Computed values

Compound & Space group & Method & Mean lattice thermal conductivity at 300 K [W/(m K)] & Lattice thermal conductivity across the c axis at 300 K [W/(m K)] & Lattice thermal conductivity along the c axis at 300 K [W/(m K)] & Mean lattice thermal conductivity at 300 K with a single isotope of each element [W/(m K)] \\
\hline
Mg2CdZnO4 & R-3m & r²SCAN & 8.105 & 9.323 & 5.670 & 8.326 \\